DFT results

crystal, space group, theory, result
InAlSe3, P61, r²SCAN+rVV10, unit cell volume 796.5 Å³; number of formula units Z 6
Li2Mg3Si2, R3m, DFT-r2SCAN, "unit cell volume (hexagonal axes, Z = 3) 382.2 Å³"
ZrTi2NbSi8, Pmm2, rSCAN, unit cell volume 180.0 Å³; number of atoms in the cell 12; volume per atom 15.00 Å³
Zn4Sn3GeN8, P1, DFT-r2SCAN, unit cell volume 207.4 Å³; number of formula units Z 1; volume per atom 12.96 Å³
Mn3Cu4Ge2, P-62m, DFT-r2SCAN, unit cell volume (Z = 1) 119.5 Å³; volume per atom 13.28 Å³
Sr3Tm2UP6, C2/m, r²SCAN+rVV10, unit cell volume (Z = 2) 593.5 Å³
CePt2Zn3, P6/mmm, DFT-PBEsol, unit cell volume (6 atoms) 102.7 Å³
Mo8Pd, I4/mmm, DFT-r2SCAN, unit cell volume 281.8 Å³; number of formula units Z 2